First-principles data

BiLaBa2O6 [P2_1/c], He interstitial defect (He_{i}); DFT (r2SCAN); change in the cell's net magnetic moment due to a single helium interstitial 0.00 μB